Calculated properties

With r2SCAN+rVV10, we obtain for antimony arsenide in C2/m an ε″ (interband, 3 eV) of 24 and an ε″ (interband, 5 eV) of 9.7.
Calculations on Sn4Au in I41/a with r2SCAN yield a heat of formation of 0.08 eV atom⁻¹. In experiments on Sn4Au (η, PtSn4 type, Aea2), the formation enthalpy is -39.5 kJ/mol.
With r2SCAN, we obtain for the (110) surface of rutile-type ZrO2 in P42/mnm a valence band maximum below the vacuum level of 7.46 eV.
Calculations on p-type transport in NbAg3S4 in P-43m with r2SCAN with spin–orbit coupling yield a thermopower S with 1e+18 carriers/cm³ at 900 K of 739 uV/K, a thermopower S with 1e+19 carriers/cm³ at 900 K of 540 uV/K, a thermopower S with 1e+20 carriers/cm³ at 900 K of 344 uV/K and a thermopower S with 1e+21 carriers/cm³ at 900 K of 158 uV/K.
With r2SCAN+rVV10, we obtain for Y5Bi4Te in I4/m an ε″ (interband, 0.5 eV) of 0.85, an ε″ (interband, 0.75 eV) of 0.62, an ε″ (interband, 1 eV) of 2.5, an ε″ (interband, 1.25 eV) of 6.2, an ε″ (interband, 1.5 eV) of 7.7 and an ε″ (interband, 2 eV) of 11.
Calculations on Ce2Te4O11Cl2 in P-1 with r2SCAN yield a per-atom electron population of the occupied Ce(5d) states of 1.4, a mean energy of the filled cerium 5d states measured from the valence band edge of -3.21 eV, a per-atom electron population of the occupied Ce(4f) states of 0.9, a mean energy of the filled cerium 4f states measured from the valence band edge of -1.77 eV, a per-atom electron population of the occupied Te(5s) states of 1.4 and a mean energy of the filled tellurium 5s states measured from the valence band edge of -8.15 eV.
With r2SCAN+rVV10, we obtain for a (131)-oriented surface of C49-titanium disilicide a workfunction of 4.54 eV. As measured, TiSi2 (Fddd) has a work function of 4 eV.
Calculations on Cd2BaO3 in P-3m1 with PBEsol (remark: doubtful) yield an εs of 24.6.